First-principles data

We ran DFT-r2SCAN on TbPtGe2 (#71) and found that its cell volume V is 618.9 Å³ and its number of atoms in the cell is 32.

We ran r2SCAN+rVV10 on Cs2PaU2S6 (C2/m) and found that its cell volume V (22 atoms) is 710.2 Å³.

When Mn2As (P4/nmm) is calculated with DFT-r2SCAN, the cell volume V (6 atoms) is 94.14 Å³.

When PdAgBr6 (C2/m) is calculated with rev-vdW-DF2, the cell volume V is 451.3 Å³ and the number of atoms in the cell is 16.

We ran PET-OMAD-S (machine-learned potential) on SnSiGe2 (#115) and found that its cell volume V is 98.54 Å³ and its number of formula units Z is 1.

When CrHf2O5 (#12) is calculated with DFT-PBE, the cell volume V is 446.1 Å³ and the number of atoms in the cell is 32.

We ran r2SCAN+rVV10 on CuZnTlP4 (#22) and found that its cell volume V (56 atoms) is 1053 Å³.

We ran DFT-PBEsol on BaGe6 (Cmcm) and found that its cell volume V (28 atoms) is 654.2 Å³.